Calculated properties

ordered Ga0.5Al0.5P (space group #8) | r2SCAN | mean distance d_avg of the 4 nearest atoms from the P site: 2.366 Å